Simulation summary

Cu3La (space group P6_3/mmc) by r²SCAN+SOC -> unit cell volume (Z = 2) 150.3 Å³
Zn4SiGe3O12 (space group P-1) by rigid-ion Morse (force field) -> unit cell volume 182.0 Å³, number of formula units Z 1, volume per atom 9.098 Å³
GeC2N4 (space group Pn-3m) by LDA -> unit cell volume 319.5 Å³, number of formula units Z 2
Zn2CaBaO4 (space group Cm) by r2SCAN -> unit cell volume 223.0 Å³, number of formula units Z 2